First-principles data

With r²SCAN, we obtain for monoclinic silver bismuth zinc fluoride (Ag2BiZnF8) (space group P2/m) an EFG tensor eigenvalue V_zz for Ag of -9.44 ×10²¹ V/m², a η of the EFG at Ag of 0.35, an EFG tensor eigenvalue V_zz for Bi of -23.3 ×10²¹ V/m², a η of the EFG at Bi of 0.90, a magnitude of C_Q(Bi) of 238 MHz and a highest-frequency Bi NQR line of 37.0 MHz.

With r²SCAN, we obtain for monoclinic bismuth scandium sulfide (BiSc6S3) (space group P21/m) an ω_p of 1.59 eV, a v_F,rms of 2.00 ×10⁵ m/s, a figure of merit ρ_0λ of 42.8 ×10⁻¹⁶ Ω m², a lowest plasma frequency ω_p of 1.04 eV, a max. plasma freq. of 2.18 eV and a resistivity × MFP along the best axis of 25.3 ×10⁻¹⁶ Ω m².

With r²SCAN, we obtain for tetragonal YSc(AsO4)2 (space group I-4m2) a high-frequency dielectric constant of 3.59, a vibrational part of the static dielectric constant of 8.39, a refractive index of 1.90, a refractive index anisotropy (Δn) of 0.140, a below-gap reflectance of 0.096 and an optical polarizability of 16.4 Å³ per formula unit.

With HSE, we obtain for a germanium–nitrogen defect pair (Ge_Zr–N_O) in monoclinic zirconia (space group P21/c) (remark: Ge_Zr–N_O(+5) has rearranged away from the named sites) a transition level ε(5+/4+) measured from the VBM of 0.79 eV and a transition level ε(5+/4+) measured down from the CBM of 4.42 eV.

Calculations on cubic ordered MgTe0.25S0.75 (space group Pm-3m) with r²SCAN yield a bulk elastic modulus of 69 GPa.

With r²SCAN, we obtain for the tetragonal Nb4N3 (101) surface (terminated by Nb over NbN and, on the other side, terminated by NbN over NbN and NbN) an avg. surface energy γ_s of 2.62 J/m^2 and a directionally averaged mean tensile surface stress f of 1.6 N/m.

Calculations on a native oxygen interstitial in orthorhombic potassium cadmium oxide (K2CdO2) (space group Pbcn) (in the growth that favours it most) with r2SCAN with HSE06 band edges yield a defect formation energy with E_F halfway between the VBM and CBM of 1.06 eV.

Calculations on Pmmn Ag3Sn(021) on P212121 BaGeO3(001) with r2SCAN+rVV10 yield a shortest nearest-neighbour distance across the interface of 2.18 angstrom and an interface dipole of 1.98 eV.